r2SCAN gives Sc6Co5Pd (Cmmm) an energy of formation of -0.41 eV per atom.

r2SCAN gives Zr3N2S (P6_3/mmc) a reflectance (450 nm) of 67 %, a reflectance (550 nm) of 75 %, a reflectance (633 nm) of 73 % and a reflectance (650 nm) of 72 %.

r2SCAN+rVV10 gives BiAlO3 (11-20) covered by IrO2 (100) a shortest distance across of 1.90 Å.

r2SCAN gives Ba2CaAu2 (P4/mbm) a plasma frequency of 2.58 eV, a rms Fermi velocity of 3.51 ×10⁵ m/s, a resistivity times mean free path of 27.5 ×10⁻¹⁶ Ω m², a lowest plasma frequency of 2.47 eV, a highest plasma frequency of 2.78 eV and a resistivity times mean free path along best axis of 24.2 ×10⁻¹⁶ Ω m².